| crystal | symmetry | functional | result |
|---|---|---|---|
| TiPdCoGa | F$\bar{4}$3m, #216 | PBEsol | volume of the conventional unit cell (16 atoms) 213.9 Å³ |
| RbSiH$_2$F$_3$ | R3m, #160 | r2SCAN+rVV10 | volume of the conventional unit cell (hexagonal axes) 711.9 Å³; number of atoms in the cell 42 |
| C9H13Cl2CoNS2 | P-1 | r2SCAN+rVV10 | volume of the conventional unit cell (Z = 2) 603.1 Å³ |
| Hf$_2$SnSiO$_8$ | Imm2, #44 | PBEsol | volume of the conventional unit cell 268.0 Å³; number of formula units Z 2 |
| FeIrP | Pnma | r2SCAN | volume of the conventional unit cell 158.2 Å³; number of formula units Z 4 |
| Pt$_2$Te$_2$Se$_5$S$_3$ | P1, #1 | rVV10 | volume of the conventional unit cell (12 atoms) 289.3 Å³ |
| LaYPt$_4$Ni$_6$ | Immm, #71 | HSE06 | volume of the conventional unit cell 390.9 Å³; number of atoms in the cell 24 |
| CoPdAs | F$\bar{4}$3m, #216 | r2SCAN | volume of the conventional unit cell (12 atoms) 177.3 Å³ |